First-principles data

With PET-OMAD-S (machine-learned potential), we obtain for Sr4GeSe5 [I4] a unit-cell volume (20 atoms) of 571.9 Å³.